At the r2SCAN level, a Cu2 Lu1 Si2(101) slab (space group I4/mmm, tetragonal) (half a plane of Lu termination above Cu) shows an E_vac − E_F of 3.38 eV.